- Cr$_2$Fe [Cmcm]: r²SCAN (remark: another spin order may be lower) magnetic moment 2.15 μB/formula unit